Ti3Fe3CoAl [Pmm2]
functional: r²SCAN
unit cell volume: 98.96 Å³
number of atoms in the cell: 8
volume per atom: 12.37 Å³